Formula	Space group	Method	Remark	Formation energy [eV per atom]	lab value
rutile PtO2	P42/mnm	r²SCAN	-	-0.59	PtO2 (phase not stated): formation enthalpy -0.464 eV/atom (298 K)
FeCo₂	P1̄, #2	r²SCAN	-	-0.09	-
SrTh₂H₆	Immm, #71	r²SCAN	-	-0.60	-
Ba₂Ag₅BiSe₃S₃	Cm, #8	r²SCAN+D3(BJ)-ATM	doubtful: it includes the strain energy of another functional's geometry	-0.89	-
Pb₂Mg₂S₃Se	R3̄m, #166	AM05	doubtful: it includes the strain energy of another functional's geometry	-0.87	-
MgCuP	P4/nmm, #129	PET-MAD-S 1.6 (machine-learned potential)	-	-0.50	-
La₄Cu₂O	C2/m, #12	r²SCAN+rVV10	-	-0.94	-
Ba2Mg2GeSi	P-6m2	r²SCAN	-	-0.47	-
YAl3Ge3	R-3	r²SCAN	-	-0.35	-
Na₂LiInI₄	I4/mmm, #139	SCAN	-	-1.29	-
Mn₆NiBi₂	P6̄2m, #189	GGA-PBEsol	not the ground state	0.49	-
YCuPb	P6₃mc, #186	r²SCAN	-	-0.51	-